Computed values

| compound | space group | method | remark | result |
|---|---|---|---|---|
| polydymite (trinickel tetrasulfide) | - | HSE06 hybrid DFT | - | volume of the unit cell (56 atoms) 888.7 Å³; volume per atom 15.87 Å³ |
| ZnCdNiO$_3$ | Imm2, No. 44 | MACE-MPA-0 (machine-learned potential) | - | unit cell volume 164.8 Å³; number of formula units Z 2; volume per atom 13.73 Å³ |
| In5Al3P8 | R3m | DFT (PBEsol) | - | unit cell volume (hexagonal axes) 1126 Å³; number of formula units Z 3 |
| GdAuTe2 | C2/m | r2SCAN meta-GGA | - | unit-cell volume 254.0 Å³; number of formula units Z 2 |
| ZrPtCoAl | F-43m | DFT (PBEsol) | not the ground state | cell volume V (16 atoms) 243.4 Å³ |
| Fe2Co2Ni | R3m | EAM (force field) | - | cell volume (hexagonal axes, 15 atoms) 169.4 Å³; volume per atom 11.29 Å³ |
| Au8O3S | P-42m | MACE-MPA-0 (machine-learned potential) | - | conventional cell volume 233.7 Å³; number of formula units Z 1 |
| Bi$_3$Eu$_4$ | I-43d, No. 220 | r2SCAN+rVV10 | - | volume of the conventional unit cell (28 atoms) 944.7 Å³ |
| divanadium pentoxide | P4$_2$/mbc, No. 135 | r2SCAN+U | - | conventional cell volume (56 atoms) 822.6 Å³ |
| Sn$_2$GeSeTe$_2$ | P3m1, No. 156 | DFT (PBE) | - | unit cell volume 178.2 Å³; number of formula units Z 1; volume per atom 29.70 Å³ |
| tricalcium borate | P-1, No. 2 | r2SCAN meta-GGA | - | unit-cell volume 127.8 Å³; number of atoms in the cell 11 |
| NbSi$_3$C$_4$ | P3m1, No. 156 | GFN1-xTB (tight binding) | - | conventional cell volume (8 atoms) 95.45 Å³; volume per atom 11.93 Å³ |